{"compound": "Co4RuAl(11-2)", "space_group": "C2/m", "method": "r2SCAN meta-GGA", "surface energy σ [J/m²]": 2.3}